Calculated properties

r2SCAN meta-GGA predicts that intermetallic Ta3Ir [Pm-3n] has a resistivity ρ at 300 K of 17 uOhm cm. r2SCAN meta-GGA predicts that Ni2TaTeSe [Pnma] has a resistivity ρ at 300 K of 71 uOhm cm. r2SCAN meta-GGA gives Nb2InC [R3m] a resistivity ρ at 300 K of 23 uOhm cm. r2SCAN meta-GGA predicts that Nb4Mo3Ru [Pmmm] has a resistivity ρ at 300 K of 9 uOhm cm. DFT (PBEsol) gives intermetallic YAgBi2 [P4/nmm] a resistivity ρ at 300 K of 19 uOhm cm.